Computed values

- Co4Fe3Ni5 (Pmm2, #25): PBEsol (remark: another spin order may be lower) total magnetic moment 17.25 μB per formula unit